Simulation summary

According to r²SCAN, NaErS₂O₈ (P2₁/m, #11) (temp. 300 K) has a median MFP of heat-carrying phonons of 11 nm, a thermal-conductivity-weighted median phonon group velocity of 2.3 km s⁻¹ and a median relaxation time τ of the heat carriers of 4.4 ps.